Simulation summary

## ScInCrF6 in #5
HSE06 results
volume of the unit cell (Z = 2): 332.2 Å³
volume per atom: 18.46 Å³

## CdCl2-type NiI2 in #166
r2SCAN+D3 results
volume of the unit cell (hexagonal axes, Z = 3): 264.6 Å³

## Sb4NI in #156
LDA results
volume of the unit cell: 304.8 Å³
number of formula units Z: 2
volume per atom: 25.40 Å³

## CrMnRhGe in #216
r²SCAN results
volume of the unit cell (16 atoms): 219.2 Å³